{"compound": "VW5N6", "space_group": "P-6m2", "method": "BEEF-vdW", "cell volume V [Å³]": 121.8, "number of atoms in the cell": 12, "volume per atom [Å³]": 10.15}
{"compound": "GaScBa2O5", "space_group": "Cmcm", "method": "DFT (r2SCAN)", "cell volume V (36 atoms) [Å³]": 551.9}
{"compound": "Ga4ZnPt7", "space_group": "P4mm", "method": "DFT (r2SCAN)", "cell volume V [Å³]": 176.8, "number of formula units Z": 1}
{"compound": "CoRuSi4", "space_group": "P4/mmm", "method": "DFT-PBEsol", "cell volume V [Å³]": 81.35, "number of atoms in the cell": 6, "volume per atom [Å³]": 13.56}
{"compound": "Cu4O3", "space_group": "I41/amd", "method": "revPBE+D3", "cell volume V (28 atoms) [Å³]": 333.8}
{"compound": "Ga3AlP2As2", "space_group": "Pm", "method": "PET-OMAD-S (machine-learned potential)", "cell volume V [Å³]": 171.4, "number of atoms in the cell": 8, "volume per atom [Å³]": 21.43}
{"compound": "AlGaIn2As3P", "space_group": "Cm", "method": "SevenNet-l3i5 (machine-learned potential)", "cell volume V (16 atoms) [Å³]": 412.4}
{"compound": "Ga2Sr3O5Se", "space_group": "P4/mmm", "method": "DFT (r2SCAN)", "cell volume V (11 atoms) [Å³]": 166.4}